* cubic Sc2O3 (Ia-3): r2SCAN, harmonic upper limit of the r2SCAN phonon spectrum 718 1/cm, lowest r2SCAN phonon frequency at zone-boundary points q = G/2 (negative if imaginary) 104 1/cm, band-edge frequency ratio f$_{upper}$/f$_{lower}$ of the first phononic bandgap calculated with r2SCAN (1 if no gap exists) 1.05, C$_{V}$ per unit volume at 298 K (r²SCAN, harmonic) 2.622 MJ/(m³·K)
* FeB-type HfSi (Pnma): r2SCAN, harmonic upper limit of the r2SCAN phonon spectrum 420 1/cm, lowest r2SCAN phonon frequency at zone-boundary points q = G/2 (negative if imaginary) 74 1/cm, ratio of the upper to the lower edge of the first phononic band gap (r2SCAN, 1 if gapless) 1.89
* NiRu$_{3}$Al$_{4}$ (#47): r2SCAN, harmonic upper limit of the r2SCAN phonon spectrum 415 1/cm, lowest r2SCAN phonon frequency at zone-boundary points q = G/2 (negative if imaginary) 70 1/cm, band-edge frequency ratio f$_{upper}$/f$_{lower}$ of the first phononic bandgap calculated with r2SCAN (1 if no gap exists) 1.05, C$_{V}$ per unit volume at 298 K (r²SCAN, harmonic) 2.821 MJ/(m³·K)
* YAlN2 (Pna21): r2SCAN, harmonic upper limit of the r2SCAN phonon spectrum 797 1/cm, lowest r2SCAN phonon frequency at zone-boundary points q = G/2 (negative if imaginary) 55 1/cm, band-edge frequency ratio f$_{upper}$/f$_{lower}$ of the first phononic bandgap calculated with r2SCAN (1 if no gap exists) 1.1, C$_{V}$ per unit volume at 298 K (r²SCAN, harmonic) 2.156 MJ/(m³·K)